DFT results

Boltzmann equation in r2SCAN, with Mn's mass set to 127.6 predicts that MgMnTe$_2$ (space group P-4m2) (temperature: 300, mass of: Mn, mass: 127.6) has a mean relative phonon linewidth at room temperature (BTE, r2SCAN, one element's mass changed) of 1.08 %, a relative coherence contribution to the lattice thermal conductivity at room temperature (BTE, r2SCAN, one element's mass changed) of 0.66 %, a four-phonon contribution to the total scattering rate of heat-carrying phonons at room temperature with one element's mass modified (BTE, r2SCAN) of 20.2 % and a mean free path Λ$_{50}$ at which the normalized cumulative κ$_{lat}$ reaches 0.5 (r²SCAN BTE, one element's mass modified, T = 300 K) of 145.0 nm.

Boltzmann equation in r2SCAN, with K's mass set to 1 gives K$_3$Nb$_8$O$_{21}$ (space group P6$_3$/mcm) (temperature: 300, mass of: K, mass: 1.0) a mean relative phonon linewidth at room temperature (BTE, r2SCAN, one element's mass changed) of 6.13 %, a relative coherence contribution to the lattice thermal conductivity at room temperature (BTE, r2SCAN, one element's mass changed) of 37.55 %, a four-phonon contribution to the total scattering rate of heat-carrying phonons at room temperature with one element's mass modified (BTE, r2SCAN) of 14.6 % and a mean free path Λ$_{50}$ at which the normalized cumulative κ$_{lat}$ reaches 0.5 (r²SCAN BTE, one element's mass modified, T = 300 K) of 22.2 nm.